{"formula": "Nb2VTe4Se2", "sg": "P3m1", "xc": "r²SCAN+rVV10", "nearest neighbours (V–Se) [Å]": 2.57, "nearest neighbours (Nb–Te) [Å]": 2.79}